DFT results

## HfZrPtTe6 (space group P3m1)
LDA results
volume of the conventional unit cell (9 atoms): 238.0 Å³
volume per atom: 26.44 Å³

## NaCu4S3 (space group P4/mmm)
PBEsol results
unit cell volume: 126.1 Å³
number of formula units Z: 1

## HfTa3Pt4Si4 (space group Pm)
PBEsol results
unit-cell volume: 181.2 Å³
number of atoms in the cell: 12

## monoclinic InSe
optB88-vdW results
unit-cell volume: 224.0 Å³
number of formula units Z: 4
volume per atom: 28.00 Å³

## Bi5Ir2O12 (space group C2/m)
PBEsol results
unit-cell volume: 545.3 Å³
number of atoms in the cell: 38

## Ag3Ge5P6 (space group I-43m)
r²SCAN results
volume of the unit cell (56 atoms): 1112 Å³

## Ti2ZrCN2 (space group I4/mmm)
SevenNet-0 (machine-learned potential) results
volume of the conventional unit cell: 131.3 Å³
number of atoms in the cell: 12

## ScAlTiO5 (space group P21/c)
r²SCAN results
unit-cell volume: 330.2 Å³
number of atoms in the cell: 32

## MgAgO2 (space group Cmmm)
PBEsol results
unit-cell volume (16 atoms): 187.7 Å³

## AgPt (space group P-6m2)
EAM (force field) results
unit-cell volume: 30.95 Å³
number of atoms in the cell: 2

## rock-salt ScSb (space group Fm-3m)
PBE results
unit cell volume (8 atoms): 203.0 Å³

## Sc3Ir3Rh3AlGa2 (space group Imm2)
r²SCAN results
cell volume (Z = 2): 357.3 Å³

## GaSeF (space group C2/m)
r²SCAN+D3(BJ) results
volume of the unit cell: 228.9 Å³
number of atoms in the cell: 12
volume per atom: 19.07 Å³

## Zn3S2Se (space group Immm)
LDA results
volume of the unit cell (Z = 2): 193.2 Å³
volume per atom: 16.10 Å³

## CoIrAl2 (space group P4/mmm)
PBE results
cell volume (4 atoms): 50.85 Å³

## ZrSiSb (space group Cmcm)
r²SCAN results
conventional cell volume (12 atoms): 248.2 Å³
volume per atom: 20.68 Å³